DFT results

crystal	space group	theory	cell volume (16 atoms) [Å³]	volume per atom [Å³]
LaNiHgSi	Cmmm	PET-OMat-S (machine-learned potential)	332.8	20.80